| Compound | Space group | Case | Functional | Result |
|---|---|---|---|---|
| AgGa₄Al₅ | C2/m | - | r²SCAN | ρλ along the worst axis 10.4 ×10⁻¹⁶ Ω m² |
| CuInSb | I4mm | - | r²SCAN | mass density 7.659 g/cm^3; ⟨d_NN⟩ 2.837 Å; a-axis length 3.166 Å; unit-cell edge length c 12.98 Å; mean distance d_avg of the 12 nearest atoms from the Cu site 2.953 Å |
| ilmenite-type LiNbO3 | R-3 | at 300 K | r²SCAN | frequency below which phonons contribute 50% of κ_L in 100 nm grains 86 1/cm; frequency below which phonons contribute 90% of κ_L in 100 nm grains 350 1/cm |
| BaNiCr2O8 | R-3 | - | r2SCAN+U | Ni magnetic moment 1.69 Bohr magnetons; Cr magnetic moment 0.04 Bohr magnetons |
| Cs2Ag3Br5 | C2/m | - | HSE06 | calculated E_g^dir 3.33 eV; calculated E_g^SOC 3.15 eV |
| SrNi₂P₂ | I4/mmm | - | r²SCAN | ρ_a(300 K) 24 μΩ-cm; c-axis resistivity at room temperature 64 μΩ-cm |
| V2MoO8 | Cmm2 | - | r2SCAN and r2SCAN+rVV10 | refractive index for light polarized along the a axis 2.577; index of refraction for b-polarized light 2.649; n_c 1.972 |
| Bi₆SnSe₁₀ | R-3m | - | r2SCAN+rVV10 and r2SCAN | strongest infrared line wavenumber 66 1/cm; maximum IR mode intensity 5487 km/mol; infrared intensity sum 8913 km/mol; ω_LO,max 181 1/cm |
| rhombohedral germanium telluride | - | substitutional As impurity at the Te site (As_Te) | r2SCAN+rVV10 with HSE06 band edges | acceptor ionization energy (0/-) 0.00 eV; (0/-) acceptor level below the conduction band 0.72 eV |
| thorium oxytelluride | P4/nmm | - | r²SCAN | avg. Bader vol. (Th) 19.9 Å^3; avg. Bader vol. (O) 12.1 Å^3; avg. Bader vol. (Te) 41.3 Å^3 |
| SrCaTi₂O₆ | Imm2 | - | HSE06+BSE | E_B of the lowest-lying direct exciton 0.425 eV; n at 589 nm including e–h interaction 2.444 |
| RbNaRuF₆ | P312 | - | LDA | net spin moment 0.22 μ_B/atom |